Calculated properties

Compound, Space group, Method, Remark, Magnetic moment [μB/formula unit]
LiIn₃Bi intermetallic, "I4mm, tetragonal", r2SCAN+rVV10, -, 0.00
Ba₂₀OTe₁₉, "Cc, monoclinic", r2SCAN+rVV10, -, 0.00
RuFe₈ intermetallic, "I4/mmm, tetragonal", TM, another spin order may be lower, 8.62
P₂S, "C222₁, orthorhombic", r2SCAN+rVV10, -, 0.00
calcium lanthanum sulfide CaLa₂S₄, "I-42d, tetragonal", r2SCAN, -, 0.00
Mn2Ir, Cmcm, r2SCAN, -, 0.00
cesium calcium indium sulfide CsCaInS₃, "Cmcm, orthorhombic", vdW-DF3-opt2, -, 0.00
potassium palladium sulfide K₂PdS₂, "Immm, orthorhombic", HSE06, -, 0.00